| compound | symmetry | case | method | remark | result |
|---|---|---|---|---|---|
| CoPdGa2 intermetallic | P4/mmm | - | DFT-r2SCAN | - | λ_dip (reflectance) 570 nm; dip reflectance 39 % |
| yttrium magnesium scandium sulfide YMgScS4 | Imma | evaluated at temperature T = 300 K | DFT-r2SCAN | - | phononic part of the thermal conductivity for heat flow along the crystallographic a axis 8.1 W/(m·K); κL along b 8.9 W/(m·K); κ_lat (c axis) 8.3 W/(m·K) |
| C5H9N5S | P21/c | - | r2SCAN+rVV10 | - | NN H–N separation 1.01 Å; NN C–H separation 1.09 Å; NN C–N separation 1.32 Å; C–C nearest-neighbor distance 1.40 Å; NN C–S separation 1.77 Å |
| zincite (ZnO) | - | Al_{Zn}–N_{O} complex | DFT-HSE06 | shallow levels aren't counted | maximum stable defect charge q 1 e; lowest charge at which the defect is stable 0 e |
| indium aluminum molybdenum oxide InAlMoO6 | P42nm | - | DFT-r2SCAN | - | convex hull distance ΔE_hull 84 meV per atom; cohesion energy 5.48 eV/atom; mass density 5.67 g/cm3 |
| amorphous Si0.86Mg0.14O1.24N0.413 | - | - | r2SCAN+rVV10 | a learned potential made the glass | harmonic cV at 100 K 0.235 J/(g K); harmonic cV at 150 K 0.392 J/(g K); harmonic cV at 200 K 0.527 J/(g K); harmonic cV at 250 K 0.642 J/(g K); harmonic cV at 300 K 0.738 J/(g K); harmonic cV at 400 K 0.882 J/(g K) |
| terbium chromium nitride Tb2CrN4 | P21/m | - | r2SCAN shifted to the HSE06 gap | - | refractive index in the long-wavelength limit 2.74; ε_inf 7.50; n(589 nm) 2.98; optical anisotropy Δn in the long-wavelength limit 0.140; optical birefringence at 589 nm 0.190; direct-transition absorption onset at α = 1 × 10⁴ cm⁻¹ 2.73 eV |
| bismuth manganese indium selenide BiMnIn2Se6 | C2/c | - | r2SCAN+rVV10 | - | net spin moment 0.40 Bohr magnetons per atom |